crystal & symmetry & case & method & remark & result \\
\hline
PrFe(CN)6·4H2O & Cmcm & - & r2SCAN+rVV10 & - & electron effective mass along a 2.8 m0; electron effective mass along b 11 m0 \\
TiNbMnCo & P4mm & - & DFT (r2SCAN) & - & nearest-neighbour bond length d(Nb–Mn) 2.60 Å; nearest-neighbour bond length d(Ti–Mn) 2.60 Å; nearest-neighbour bond length d(Ti–Co) 2.61 Å \\
MgCo4(P2O7)4 & P1 & - & r2SCAN+U & - & saturation magnetization 0.050 T \\
TiTaMnNi & F-43m & biaxially strained by -0.5% in the (001) plane & hybrid DFT (HSE06) & without LO-TO splitting & highest-frequency Γ mode without LO–TO splitting 269 cm⁻¹ \\